Simulation summary

Ga3InAs2Sb2/InAs heterostructure with a cation-first interface and −0.5% strain in InAs | VASP (PBE) (remark: positive if it keeps its carrier in the second material) | VBO -0.316 eV | ΔECB 0.113 eV
AlSb on Ga3InSb4 at +0.9% strain, cation first | Our DFT code (r2SCAN) (remark: positive if it keeps its carrier in the second material) | VBO 0.332 eV | ΔECB 0.863 eV